First-principles data

According to r2SCAN+rVV10, Cs2KAlBi2 (Ibam) has a calculated smallest direct gap of 0.83 eV and a calculated energy gap including spin-orbit interaction of 0.48 eV.

At the hybrid DFT (HSE06) level, Bi₃HSr₅ (I4/mcm) shows a calculated smallest direct gap of 1.30 eV, a calculated energy gap including spin-orbit interaction of 0.40 eV and a calculated min. direct gap (incl. SOC) of 0.87 eV.

At the hybrid DFT (HSE06) level, PbHg2F8 (I-42m) shows a calculated smallest direct gap of 2.51 eV, a calculated energy gap including spin-orbit interaction of 1.82 eV and a calculated min. direct gap (incl. SOC) of 2.34 eV.

At the hybrid DFT (HSE06) level, CoGa3Si2O10 (P21212) shows a calculated smallest direct gap of 4.11 eV.

According to r2SCAN+U, gillardite (Cl₂Cu₃H₆NiO₆) has a calculated smallest direct gap of 1.40 eV.

At the r2SCAN+U level, FeO₇P₂Zn (P2₁/c) shows a calculated smallest direct gap of 3.30 eV.

According to DFT (r2SCAN), F₆GePd (P3̄1c) has a calculated smallest direct gap of 2.51 eV.

According to hybrid DFT (HSE06), Br₈CrNa₃Tl₃ (C2/m) has a calculated smallest direct gap of 2.89 eV and a calculated energy gap including spin-orbit interaction of 2.79 eV.

At the GW (G0W0 from r2SCAN) level, Ba3Hf2O7 (I4/mmm) shows a calculated smallest direct gap of 5.80 eV, a QP weight at the VBM of 0.76, a renormalisation factor Z at the conduction-band minimum of 0.85, a calculated energy gap including spin-orbit interaction of 5.67 eV and a calculated min. direct gap (incl. SOC) of 5.72 eV.

According to hybrid DFT (HSE06), F₇K₃W (Cm) has a calculated smallest direct gap of 3.87 eV.

According to hybrid DFT (HSE06), C₂₁H₁₄O₂Se (P1) has a calculated smallest direct gap of 3.13 eV and a calculated energy gap including spin-orbit interaction of 3.10 eV.

According to hybrid DFT (HSE06), Tl2InMoF6 (Pmmn) has a calculated smallest direct gap of 2.84 eV.

At the DFT (PBEsol) level, zinc-blende MgSe (F-43m) shows a calculated smallest direct gap of 2.52 eV. In the lab, it shows a band gap of 4.05 eV (zinc blende, 300 K).

At the r2SCAN+rVV10 level, AgI₂Rb (Cmcm) shows a calculated smallest direct gap of 2.47 eV and a calculated energy gap including spin-orbit interaction of 2.32 eV.

At the hybrid DFT (HSE06) level, Ag₂F₇FeNi (Imma) shows a calculated smallest direct gap of 2.60 eV.

According to hybrid DFT (HSE06), Na8TiAs4 (Fd-3m) has a calculated smallest direct gap of 1.77 eV and a calculated energy gap including spin-orbit interaction of 1.73 eV.

According to hybrid DFT (HSE06), PmS₆Tb₂Tl₃ (C2/m) (remark: 4f levels left out) has a calculated smallest direct gap of 2.60 eV, a calculated energy gap including spin-orbit interaction of 2.17 eV and a calculated min. direct gap (incl. SOC) of 2.42 eV.

At the hybrid DFT (HSE06) level, Ag₂HgSiTe₄ (I4̄) shows a calculated smallest direct gap of 1.17 eV.

At the hybrid DFT (HSE06) level, CrS₃Si (P1̄) shows a calculated smallest direct gap of 1.96 eV.

At the hybrid DFT (HSE06) level, Mn6O5F7 (C2) shows a calculated smallest direct gap of 0.74 eV.

At the hybrid DFT (HSE06) level, β-Ca₃N₂ shows a calculated smallest direct gap of 1.83 eV and a calculated energy gap including spin-orbit interaction of 1.72 eV. Measurements on Ca3N2 (α, anti-bixbyite, Ia-3) find a band gap of 1.55 eV.

At the hybrid DFT (HSE06) level, Br₈CdCo₂Cs (R3̄) shows a calculated smallest direct gap of 0.23 eV.

At the GW (G0W0 from r2SCAN) level, MgNb2S4 (Pnnm) shows a calculated smallest direct gap of 1.43 eV, a QP weight at the VBM of 0.75, a renormalisation factor Z at the conduction-band minimum of 0.76, a calculated energy gap including spin-orbit interaction of 0.96 eV and a calculated min. direct gap (incl. SOC) of 1.38 eV.

At the r2SCAN+rVV10 level, K₂Mn₂C₁₂O₁₂·2H₂O (P2₁/c) shows a calculated smallest direct gap of 1.75 eV.

At the hybrid DFT (HSE06) level, CsN₂V (Fd3̄m) shows a calculated smallest direct gap of 1.28 eV and a calculated energy gap including spin-orbit interaction of 1.25 eV.

According to hybrid DFT (HSE06), C₁₈H₁₀Cl₂N₂O₄ (P2₁/c) has a calculated smallest direct gap of 1.79 eV and a calculated energy gap including spin-orbit interaction of 1.79 eV.

According to r2SCAN+rVV10, K₃Rb₃S₄Te₂ (P6̄2m) has a calculated smallest direct gap of 1.10 eV and a calculated energy gap including spin-orbit interaction of 0.52 eV.

According to DFT (r2SCAN), CaGeO₃ wollastonite (P1̄) has a calculated smallest direct gap of 4.41 eV and a calculated energy gap including spin-orbit interaction of 4.28 eV.

According to r2SCAN+rVV10, CdRb₂SnTe₄ (I4̄2m) has a calculated smallest direct gap of 1.36 eV and a calculated energy gap including spin-orbit interaction of 0.87 eV.

At the hybrid DFT (HSE06) level, AlCsP₂S₆Se (C2) shows a calculated smallest direct gap of 3.61 eV and a calculated energy gap including spin-orbit interaction of 3.52 eV.

At the hybrid DFT (HSE06) level, Pb2SnF8 (C2/m) shows a calculated smallest direct gap of 5.69 eV, a calculated energy gap including spin-orbit interaction of 5.28 eV and a calculated min. direct gap (incl. SOC) of 5.53 eV.

At the hybrid DFT (HSE06) level, BrMoNdO₄ (P1̄) (remark: 4f levels left out) shows a calculated smallest direct gap of 3.41 eV.